DFT results

When K2AuBi in No. 63 is calculated with r²SCAN + SOC (remark: The undoped crystal's own electrons and holes change the coefficient by 10 μV/K or more up to 10¹⁸ per cm³ at 900 K, and the second set's often at heavier doping and lower temperature too. Those values hang on the gap, and on giving electrons and holes the same relaxation time. r2SCAN usually makes a gap too narrow. HSE06 gives these bands a gap of 1.28 eV), the a-axis electrical conductivity per relaxation time σ/τ of the undoped material at 600 K is 0.00010 ×10¹⁸ per Ω m s, the a-axis electrical conductivity per relaxation time σ/τ of the undoped material at 900 K is 0.0057 ×10¹⁸ per Ω m s, the σ_bb/τ at zero doping and T = 600 K is 0.00018 ×10¹⁸ per Ω m s, the σ_bb/τ at zero doping and T = 900 K is 0.010 ×10¹⁸ per Ω m s, the conductivity-to-relaxation-time ratio (undoped, c direction, 600 K) is 0.00054 ×10¹⁸ per Ω m s and the conductivity-to-relaxation-time ratio (undoped, c direction, 900 K) is 0.034 ×10¹⁸ per Ω m s. We ran r²SCAN+rVV10 on KCaBr3 in No. 63 and found that its distance to the convex hull is 0.0 meV atom⁻¹, its cohesive energy per atom is 3.72 eV atom⁻¹ and its crystal density is 3.37 g cm⁻³. When Ti3Ag2 in No. 139 is calculated with DFT (r2SCAN), the modulus of elasticity in shear is 36 GPa and the Young's modulus is 97 GPa. When TiNbMo4 in No. 65 is calculated with DFT (r2SCAN), the Bader volume averaged over Ti sites is 10.3 Å³, the Bader volume averaged over Nb sites is 15.4 Å³ and the Bader volume averaged over Mo sites is 17.6 Å³.